When BiSbTe₃ (C2/m, monoclinic) is calculated with PET-OMAD-S (machine-learned potential), the unit cell volume (20 atoms) is 642.3 Å³ and the volume per atom is 32.12 Å³.
We ran PET-OMAD-S+D3(BJ) (machine-learned potential) on HfKRbCl₆ (I-4, tetragonal) and found that its unit cell volume is 467.2 Å³ and its number of formula units Z is 2.
We ran OFR2 on Ni₂YSi₂ (I4/mmm, tetragonal) and found that its unit cell volume is 146.2 Å³, its number of atoms in the cell is 10 and its volume per atom is 14.62 Å³.
When SnPbRb₂GeSe₄ (Cm, monoclinic) is calculated with PET-OMat-S (machine-learned potential), the unit cell volume is 589.7 Å³ and the number of atoms in the cell is 18.
We ran rev-vdW-DF2 on Al₄CoRu₂ (R-3m, rhombohedral) and found that its unit cell volume (hexagonal axes) is 299.2 Å³ and its number of atoms in the cell is 21.
When BiGaS₄ (Cmmm, orthorhombic) is calculated with PBEsol+D3(BJ), the unit cell volume is 264.7 Å³ and the number of atoms in the cell is 12.
When LiFeF4 (P2/c) is calculated with r²SCAN+U, the unit cell volume (12 atoms) is 127.9 Å³.
When Li2IrAs (F-43m) is calculated with r²SCAN, the unit cell volume is 207.5 Å³ and the number of formula units Z is 4.
When Ta₂MgS₄ (Pnnm, orthorhombic) is calculated with r²SCAN, the unit cell volume is 251.6 Å³, the number of atoms in the cell is 14 and the volume per atom is 17.97 Å³.
When Ti2O2F (C2/c) is calculated with r²SCAN, the unit cell volume is 222.4 Å³ and the number of formula units Z is 4.
When Si₃CGe₂ (I-4m2, tetragonal) is calculated with PET-MAD-S 1.6 (machine-learned potential), the unit cell volume (12 atoms) is 211.8 Å³.
We ran r²SCAN+U on KLaFeO3Cl (P4/nmm) and found that its unit cell volume (14 atoms) is 238.1 Å³ and its volume per atom is 17.01 Å³.
We ran r²SCAN on Zr3Au2In (P4/mmm) and found that its unit cell volume (6 atoms) is 122.1 Å³.
We ran r²SCAN+rVV10 on IrCoNa₂S₄ (C2/m, monoclinic) and found that its unit cell volume (16 atoms) is 270.1 Å³.
When Cu₂La (P6/mmm, hexagonal) is calculated with revTPSS, the unit cell volume is 59.91 Å³ and the number of atoms in the cell is 3.
When Ta11Mo (Immm) is calculated with r²SCAN, the unit cell volume (Z = 2) is 427.7 Å³ and the volume per atom is 17.82 Å³.
When HgCdSSe (Pmm2, orthorhombic) is calculated with LAK, the unit cell volume is 115.9 Å³, the number of formula units Z is 1 and the volume per atom is 28.98 Å³.
We ran r²SCAN on Ni₆Co₂FeMn₃ (Pmm2, orthorhombic) (remark: doubtful: the cell isn't fully relaxed) and found that its unit cell volume is 137.9 Å³, its number of formula units Z is 1 and its volume per atom is 11.49 Å³.
When NbTi₂TaO₈ (Pmmm, orthorhombic) is calculated with PET-OMat-S (machine-learned potential), the unit cell volume (12 atoms) is 137.8 Å³.
We ran MS2 on InI (Cmcm, orthorhombic) and found that its unit cell volume (8 atoms) is 288.2 Å³.
We ran GGA-PBE on h-ScN and found that its unit cell volume is 53.93 Å³ and its number of atoms in the cell is 4.
We ran DFT-LDA on WMo3N4 (P-3m1) and found that its unit cell volume is 155.2 Å³ and its number of atoms in the cell is 16.
When SnCdAg₂S₃Se (Cm, monoclinic) is calculated with vdW-DF3-opt1, the unit cell volume is 396.1 Å³ and the number of formula units Z is 2.
We ran r²SCAN on AlAu₈Mn₂ (C2/m, monoclinic) and found that its unit cell volume (22 atoms) is 370.9 Å³.